Simulation summary

With DFT-r2SCAN, we obtain for monoclinic Ba2AgPuO6 (C2/m) a unit cell volume (Z = 2) of 320.0 Å³.
Calculations on CaLuSi2 (Pmmn) with DFT-r2SCAN yield a cell volume of 172.5 Å³, a number of atoms in the cell of 8 and a volume per atom of 21.56 Å³.
Calculations on rhombohedral BiScO3 (R3c) with DFT-HSE06 yield a volume of the unit cell (hexagonal axes, 30 atoms) of 418.2 Å³.
Calculations on triclinic MgS2O7 (P1) with DFT-r2SCAN yield a cell volume of 1018 Å³ and a number of atoms in the cell of 80.